C2H5N3O4S2 (space group P2_12_12_1, orthorhombic) by r²SCAN+rVV10 → energy above the ground-state hull 168 meV/atom, atomization energy per atom 4.27 eV atom⁻¹, density 1.97 g/cm^3
BaPdSe2 (space group Cmcm, orthorhombic) by r²SCAN+rVV10 → energy above the ground-state hull 32 meV/atom, atomization energy per atom 4.37 eV atom⁻¹, density 5.94 g/cm^3
Mn2PaNbO8 (space group P1) by r²SCAN+U → energy above the ground-state hull 70 meV/atom, density 6.98 g/cm^3, DFT+SOC formation energy -2.816 eV atom⁻¹
brown phase BaNd2CuO5 by r²SCAN+U (remark: 4f levels left out) → energy above the ground-state hull 0.0 meV/atom, density 7.18 g/cm^3, total mag. moment w/o 4f contribution 1 μB per formula unit